Sc5Tl4 [P6_3/mcm] by r2SCAN meta-GGA (remark: the magnetic order is undecided) => net moment 0.93 μB/formula unit
boron subarsenide (AsB6) by r2SCAN meta-GGA => net magnetic moment 0.00 μB/formula unit